At the r2SCAN+rVV10 level, monoclinic Bi<sub>4</sub>KPtRh<sub>3</sub>Sr (Pm, no. 6) shows a unit cell volume of 243.0 Å³ and a number of formula units Z of 1.

According to PBEsol, tetragonal H<sub>4</sub>Lu<sub>2</sub>S<sub>2</sub>Sr (I4/mmm, no. 139) has a unit cell volume of 253.0 Å³, a number of formula units Z of 2 and a volume per atom of 14.06 Å³.

At the PBEsol level, cubic AlCoRuZr (F-43m, no. 216) shows a unit cell volume (Z = 4) of 229.0 Å³ and a volume per atom of 14.31 Å³.

At the PBEsol level, LaBi2Sb2 (Cmcm) shows a unit cell volume of 582.4 Å³ and a number of atoms in the cell of 20.

According to r2SCAN+rVV10, Ra2ZnN2 (I4/mmm) has a unit cell volume (Z = 2) of 240.0 Å³.

At the PBEsol level, tetragonal chromium phosphide (I4<sub>1</sub>md, no. 109) shows a unit cell volume of 95.18 Å³ and a number of formula units Z of 4.

At the HSE06 level, monoclinic HgIn<sub>2</sub>SeTe<sub>3</sub> (Cm, no. 8) shows a unit cell volume (14 atoms) of 484.7 Å³.

According to r2SCAN, YCu4Al8 (I4/mmm) has a unit cell volume of 389.2 Å³, a number of atoms in the cell of 26 and a volume per atom of 14.97 Å³.

According to r2SCAN, orthorhombic CaFKNb<sub>2</sub>O<sub>6</sub> (Imma, no. 74) has a unit cell volume of 588.3 Å³ and a number of atoms in the cell of 44.

At the PET-OMAD-S (machine-learned potential) level, tetragonal AgGaSe<sub>4</sub>Si (I-4, no. 82) shows a unit cell volume of 344.4 Å³ and a number of formula units Z of 2.

At the RPBE level, tetragonal hafnium nitride (I4/mmm, no. 139) shows a unit cell volume (4 atoms) of 47.95 Å³.

According to PET-MAD-S 1.6 (machine-learned potential), trigonal AlPPb (P3m1, no. 156) has a unit cell volume of 154.3 Å³ and a number of formula units Z of 2.